trigonal AgPtPuO6 [P-31c, #163] / r²SCAN / separation of the two highest valence bands in the VBM spin channel: 0.00 eV
triclinic TlFeBr5 [P-1, #2] / r2SCAN+U+rVV10 / separation of the two highest valence bands in the VBM spin channel: 0.00 eV
rhombohedral Y2MgIrO6 [R3, #146] / r²SCAN / separation of the two highest valence bands in the VBM spin channel: 0.08 eV
orthorhombic Na2AgRuF8 [Cmmm, #65] / r²SCAN / separation of the two highest valence bands in the VBM spin channel: 0.52 eV
orthorhombic CuMnPdO4 [Imma, #74] / r2SCAN+U / separation of the two highest valence bands in the VBM spin channel: 0.01 eV
triclinic MnHBr4 [P-1, #2] / r2SCAN+U+rVV10 / separation of the two highest valence bands in the VBM spin channel: 0.09 eV